Q: What does r²SCAN, quasi-harmonic to first order, at constant pressure, with the electrons' part, if any give for La1 Pd3 S4 (space group Pm-3n, #223)?
A: The heat capacity at constant pressure at 300 K (r2SCAN) is 186.4 J/(mol K).

Task: estimate the r²SCAN+rVV10, quasi-harmonic to first order, at constant pressure result for F6 Na1 Rb2 Y1 (space group I4/m, #87).
Answer: heat capacity at constant pressure at 300 K (r2SCAN) 236 J/(mol K)